DFT results

## FePt₃ in I4/mmm, No. 139
HSE12s results
calculated Eg: 0.0 eV

## strontium metaphosphate in C2/c, No. 15
DFT (r2SCAN) results
E above hull: 22 meV per atom
atomization energy per atom: 5.56 eV per atom
calculated density: 3.16 g/cm3
expt.: SrP2O6 (amorphous): density = 3.2 g/cm³